Computed values

Q: What does revPBE+D3 give for monoclinic gallium(III) sulfide?
A: The unit cell volume is 416.8 Å³ and the number of formula units Z is 4.

Task: estimate the DFT-PBE result for Pd3PtGe2Si2 (Pm).
Answer: unit cell volume 127.5 Å³ and number of atoms in the cell 8